Formula  Space group  Functional  Result
AlSi3Sr2  P-6m2  r²SCAN+SOC  volume of the conventional unit cell (Z = 1) 143.5 Å³
Ag3Au4CuSc4  I4mm  HISS  volume of the conventional unit cell 433.7 Å³; number of atoms in the cell 24
Al2GaIn2P5  Cm  DFT-LDA  volume of the conventional unit cell 434.7 Å³; number of formula units Z 2; volume per atom 21.74 Å³
BaBi2O6  P-31m  MACE-MPA-0 (machine-learned potential)  volume of the conventional unit cell (9 atoms) 167.2 Å³
ordered GaTe0.25Se0.25S0.5  Cm  r²SCAN+D3(BJ)  volume of the conventional unit cell (16 atoms) 390.6 Å³
perovskite CoDyO3  -  r²SCAN  volume of the conventional unit cell 203.4 Å³; number of formula units Z 4
P4PdSn3  I-42m  SevenNet-l3i5 (machine-learned potential)  volume of the conventional unit cell (16 atoms) 397.9 Å³
F10NpTl4  C2/m  r²SCAN  volume of the conventional unit cell 528.3 Å³; number of formula units Z 2; volume per atom 17.61 Å³